Simulation summary

crystal & symmetry & case & theory & remark & ω_max(Γ) [cm-1] \\
\hline
SSb₄Se₄Te & P2/m & -1.5% (001) biaxial strain, out-of-plane dimension fixed & MACE-MPA-0+D3(BJ) (machine-learned potential) & without LO-TO splitting & 214 \\